Simulation summary

1. SrSc2F8 [C2/m, #12]: r2SCAN isochoric heat capacity (50 K) 32 J/(mol K), isochoric heat capacity (100 K) 99 J/(mol K), isochoric heat capacity (200 K) 192 J/(mol K), isochoric heat capacity (298 K) 231 J/(mol K), isochoric heat capacity (600 K) 262 J/(mol K), isochoric heat capacity (1000 K) 270 J/(mol K)
2. Hf3Co2NiGa3 [P-62m, #189]: r2SCAN energy above hull 0.0 meV/atom, cohesive energy 5.22 eV/atom, states at Fermi level 0.52 per eV per atom, unenhanced Sommerfeld coefficient 10.89 mJ/(mol K²), density 11.29 g/cm³, formation energy with spin-orbit coupling -0.588 eV/atom